{"compound": "(001)-oriented Y₅Cu₂Bi surface", "space_group": "I4/mcm", "method": "the study of adsorption in HSE06 (starting from r²SCAN's structures)", "HSE06 adsorption energy of H [eV]": -0.99, "adsorption energy E_ads of CH₃ calculated with the HSE06 hybrid functional [eV]": -0.06, "HSE06 adsorption energy of H relative to that of CH₃ [eV]": -0.93}